Compound, Space group, System, Method, Remark, Result, expt.
amorphous HfSiNO (atomic ratio Hf:Si:N:O = 18.2:18.2:18.2:45.5), -, nitrogen-on-oxygen antisite defect (N_O), DFT-HSE06, this method missed its lab check in oxides; a learned potential made the glass; only 2 of 6 sites gave a value, SD of vertical charge transition level from E_VBM across defect sites (q: -1 → 0) 0.42 eV, -
orthorhombic francium fluoride (FrF3), No. 19, -, DFT-HSE06, -, calculated lowest direct bandgap 4.21 eV; bandgap calculated with spin–orbit coupling (SOC) 3.97 eV; calculated smallest direct gap including spin–orbit coupling (SOC) 3.99 eV, -
monoclinic CF2OS, No. 14, -, r²SCANh, -, calculated bandgap 4.7 eV, -
Bi2OS2, Cmc21, -, DFT-r2SCAN, -, mass-specific isochoric heat capacity at 298 K 0.231 J g⁻¹ K⁻¹, -
rhombohedral ScCm7Mo6O30, No. 148, -, r²SCAN+U, -, crystallographic density Dx 7.93 g/cm³; decomposition energy (negative if stable) 127 meV atom⁻¹, -
tetragonal Ca2(HF)2(AsF6)(HF2)2F, No. 95, -, DFT-r2SCAN, -, mh* along c 10 m0, -
orthorhombic aluminum vanadium oxide (Al4VO7), No. 63, -, r²SCAN+U, -, zz component of the V electric-field-gradient tensor in its principal axis system 5.21 ×10²¹ V/m²; EFG asymmetry (V) 0.40; V quadrupolar coupling constant CQ (absolute value) 6.56 MHz; highest pure quadrupole resonance frequency of vanadium 1.38 MHz, -
amorphous TiNbHfOx (Ti:Nb:Hf = 54:40:6), -, -, r²SCAN+rVV10, a learned potential made the glass, high-frequency dielectric constant ε∞ 5.23; static permittivity εs 28.5, -
monoclinic WO2(TeO3), No. 9, -, DFT-r2SCAN, -, maximum polar-mode LO frequency ωLO 997 cm-1, -
triclinic SrFe(SeO4)2, No. 2, -, r²SCAN+U, -, elastic constant C11 119 GPa; elastic constant C12 48.9 GPa; elastic constant C13 37.4 GPa; elastic constant C22 111 GPa; elastic constant C23 38.0 GPa; elastic constant C33 72.8 GPa, -
hexagonal ThCu2 intermetallic, No. 191, -, PBEsol with spin–orbit coupling, -, Drude plasma frequency in the a direction 4.5 eV; plasma energy along the c axis 4.2 eV, -
DyCrO3, Pnma, -, r²SCAN+U, -, crystallographic density Dx 7.99 g/cm³; decomposition energy (negative if stable) -67 meV atom⁻¹, "density = 7850 kg/m³, or 7.85 g/cm³"
hexagonal scandium iron aluminum silicide (Sc3FeAl3Si2), No. 189, -, DFT-r2SCAN, -, Si 3p orbital occupancy per atom 3.2; occupied Si 3p band center relative to the Fermi level -3.14 eV, -
monoclinic lanthanum tantalum oxide (LaTa3O9), No. 11, -, DFT-r2SCAN, -, E_coh (SOC) 7.31 eV atom⁻¹, -
rhombohedral lutetium scandium gallium nitride (LuSc3GaN5), No. 160, -, DFT-PBEsol, -, bulk modulus K 208 GPa, -
tetragonal CaAgTeF, No. 129, -, DFT-r2SCAN, -, Ag RMS displacement per axis at 298 K 0.138 Å; Ca RMS displacement per axis at 298 K 0.108 Å; Te RMS displacement per axis at 298 K 0.102 Å; F RMS displacement per axis at 298 K 0.109 Å, -